First-principles data

r2SCAN+rVV10 predicts that P4/nmm PrOCl(001) on P4/nmm NdOCl(001) has a work of separation W$_{sep}$ of 0.795 J/m2, a shortest interfacial contact distance of 3.12 Å and an interface dipole potential of -0.110 eV.

DFT (r2SCAN) predicts that Ti2Mn3Al (C2/m) has an enthalpy of formation of -0.20 eV per atom.

r2SCAN+rVV10 gives TlAuCl$_3$ (C2/m) an E$_{hull}$ of 25 meV atom⁻¹, a cohesive energy per atom of 2.80 eV per atom, a volumetric mass density of 6.20 g/cm³ and a formation energy per atom including spin-orbit coupling of -0.737 eV per atom.

r2SCAN + spin-orbit coupling gives free holes in BaTaS$_3$ (P6$_3$/mmc) (remark: The undoped crystal's own electrons and holes change the coefficient by 10 μV/K or more up to 10²¹ per cm³ at 300 K, up to 10²¹ at 600 K and up to 10²¹ at 900 K, and the second set's often at heavier doping and lower temperature too. Those values, of which some even have their sign reversed, hang on the overlap, and on giving electrons and holes the same relaxation time. r2SCAN can close a real gap) a (S²σ/τ)_max at T = 600 K of 0.11 ×10¹⁰ W/(m K² s) and a (S²σ/τ)_max at T = 900 K of 0.15 ×10¹⁰ W/(m K² s).

HSE06 on a learned potential's paths gives O migration by the vacancy mechanism in KRaGdWO6 (F-43m) (charge: -2, path: the easiest) a diffusion barrier of 1.39 eV.

rev-vdW-DF2 gives rock-salt LuBi (Fm-3m) (-0.5% uniaxial strain along [001]) (remark: doubtful: the pseudopotential, basis or grid may have caused an error; without LO-TO splitting) a top zone-centre optical mode of 126 cm⁻¹.

DFT (r2SCAN) gives CaHfWO6 (P-31c) a phonon cut-off frequency ν$_{max}$ of 798 cm⁻¹, a mean vibrational frequency of 365 cm⁻¹, a Debye characteristic temperature from the first moment of the phonon spectrum of 699 K, a largest phonon band gap of 51 cm⁻¹, a ZPE of 67.8 meV atom⁻¹ and a constant-volume specific heat (Cv, 298 K) of 0.339 J g⁻¹ K⁻¹.

DFT (r2SCAN) gives YCoNiP2 (I-4m2) a volume scaling exponent of the magnetic moment of 1.34 and a B of 152 GPa.

DFT (PBEsol) predicts that Co5AlSi2 (Immm) has a volumetric mass density of 7.43 g/cm³, a formation energy ΔE$_{cp}$ relative to the most competing phases of 100 meV atom⁻¹ and a DOS at E$_F$ of 0.76 per eV per atom.

r2SCAN+rVV10 gives beta-Al2Te3 (P21/c) a bulk modulus divided by modulus of rigidity of 1.69, a speed of longitudinal sound waves of 2.73 km/s, a transverse acoustic velocity of 1.57 km/s, a Debye-averaged speed of sound of 1.75 km/s, a θ$_D$ of 162 K and a minimum lattice thermal conductivity κ$_{min}$ of 0.32 W/m·K.

DFT (PBEsol) gives CaAgGa$_2$Si (Imm2) an incompressibility of 73 GPa.

DFT (PBEsol) gives Sr$_2$Sc$_2$Bi$_2$S (I4/mmm) a density of states within about 0.2 eV of the Fermi energy of 1.117 states/eV per atom, an isotropic shear modulus μ (Hill approximation) of 26.96 GPa, a Young's modulus (Voigt–Reuss–Hill average) of 68.32 GPa, a C$_{11}$ of 118.4 GPa, a C$_{12}$ of 24.37 GPa and a C$_{13}$ of 16.69 GPa.

r2SCAN+U predicts that Ca$_2$HfVO$_6$ (C2/m) has a 44 component of the elastic stiffness tensor in Voigt notation of 86.9 GPa, a 55 component of the elastic stiffness tensor in Voigt notation of 116 GPa, a 66 component of the elastic stiffness tensor in Voigt notation of 71.3 GPa, a 15 component of the elastic stiffness tensor in Voigt notation of 21.7 GPa, a 25 component of the elastic stiffness tensor in Voigt notation of -18.9 GPa and a 35 component of the elastic stiffness tensor in Voigt notation of -18.9 GPa.

phonons at Γ and the response to a field (r2SCAN+rVV10) predicts that SiAsS (P-1) has a static permittivity entered in the AMSET transport calculation of 8.2 and an effective polar optical phonon energy of 54 meV.

r2SCAN+rVV10 gives a film of spinel Co$_3$O$_4$(110) on cubic InP(110) a work of separation W$_{sep}$ of 1.46 J/m2, a shortest interfacial contact distance of 1.65 Å and an interface dipole potential of 0.508 eV.

r2SCAN+U predicts that LiEuVF6 (C2/c) has a T$_{Curie}$ of 38 K, a mean-field estimate of the ordering temperature of 55 K, a paramagnetic Curie temperature θ$_p$ of 31 K, a width of the magnon spectrum of 18 meV, a spin-wave stiffness of 15 meV Å² and an exchange stiffness of 0.45 pJ/m.

r2SCAN+U+rVV10 predicts that MnBr2 (R-3m) has an electron effective mass m$_n$* (density of states) of 5.3 m0, an effective DOS N$_c$ (T = 300 K) of 3.1e+20 cm⁻³, a splitting between the lowest CB and the next like-spin CB of 0.81 eV, an effective mass of a hole (m*$_h$) of 2.4 m0, a hole DOS effective mass of 4.9 m0 and an effective density of states in the valence band at 300 K of 2.7e+20 cm⁻³.

DFT (r2SCAN) predicts that Zr$_3$SnO$_8$ (P$\bar{4}$3m) has a lowest optical-branch frequency at the BZ center (negative for an imaginary mode) of 116.3 cm⁻¹.

DFT (r2SCAN) predicts that CsK$_2$Sc(PO$_4$)$_2$ (P$\bar{3}$m1) has a NN P–O separation of 1.51 Å, a NN Sc–O separation of 2.10 Å, a NN K–O separation of 2.70 Å and a NN Cs–O separation of 3.23 Å.

DFT (r2SCAN) predicts that Y$_6$Ir$_2$O (P2$_1$/c) has a Fermi-level density of states g(E$_F$) in the presence of SOC of 0.73 per eV per atom and a cohesive energy per atom with spin-orbit coupling (SOC) of 5.67 eV per atom.

DFT (r2SCAN) predicts that MgSb$_2$O$_4$ (P4$_2$/mbc) has a basal-plane hole effective mass of 2.4 m0 and a hole effective mass along the c axis of 1.9 m0.

DFT (r2SCAN) gives HfTe (I4$_1$md) a ρλ along the worst axis of 660 ×10⁻¹⁶ Ω m².

DFT (r2SCAN) predicts that Sc2MgAu4Zn (R-3m) has an interband part of Im ε(ω) at a photon energy of 0.5 eV of 118, an interband part of Im ε(ω) at a photon energy of 0.75 eV of 55, an interband part of Im ε(ω) at a photon energy of 1 eV of 24, an interband part of Im ε(ω) at a photon energy of 1.25 eV of 12, an interband part of Im ε(ω) at a photon energy of 1.5 eV of 7.7 and an interband part of Im ε(ω) at a photon energy of 2 eV of 5.5.

DFT (r2SCAN) gives hexagonal Sn2ZnAuCa2 (P-6m2) an interband part of Im ε(ω) at a photon energy of 0.5 eV of 5.0, an interband part of Im ε(ω) at a photon energy of 0.75 eV of 8.0, an interband part of Im ε(ω) at a photon energy of 1 eV of 38, an interband part of Im ε(ω) at a photon energy of 1.25 eV of 29, an interband part of Im ε(ω) at a photon energy of 1.5 eV of 19 and an interband part of Im ε(ω) at a photon energy of 2 eV of 17.

DFT (r2SCAN) gives SrAgIn2 (R3m) an interband part of Im ε(ω) at a photon energy of 0.5 eV of 28, an interband part of Im ε(ω) at a photon energy of 0.75 eV of 28, an interband part of Im ε(ω) at a photon energy of 1 eV of 24, an interband part of Im ε(ω) at a photon energy of 1.25 eV of 20, an interband part of Im ε(ω) at a photon energy of 1.5 eV of 22 and an interband part of Im ε(ω) at a photon energy of 2 eV of 12.

r2SCAN+rVV10 gives the (0001) IrSiSe$_3$ surface (P$\bar{3}$1m) a surface energy per unit area of 0.14 J/m2.

DFT (r2SCAN) gives InOsO$_4$ (P2$_1$/c) an energy offset ΔE to the next same-spin valence band of 0.13 eV.

r2SCAN+rVV10 gives a film of cubic Y$_3$Al$_5$O$_{12}$(110) on cubic InAs(110) a shortest interfacial contact distance of 2.13 Å.

hybrid DFT (HSE06) predicts that Sr$_2$CaSe$_3$ (Immm) has an electronic contribution to the dielectric constant of 4.78, a refractive index n of 2.19, a birefringence of 0.001, a normal-incidence reflectivity from ε$_∞$ of 0.139 and an optical polarizability of 23.1 Å³ per formula unit.

DFT (r2SCAN) gives the (100) Y$_6$Pt$_{13}$Al$_4$ surface (Im$\bar{3}$m) (terminated by Y$_4$Pt$_5$ over 4 Pt) an electron work function of 3.55 eV.

hybrid DFT (HSE06) predicts that γ-calcium orthosilicate (Pnma) has a calculated minimum vertical gap between the valence and conduction bands of 6.07 eV.

DFT (r2SCAN) predicts that ReBO$_4$ (I4$_1$/amd) has an incompressibility of 267 GPa.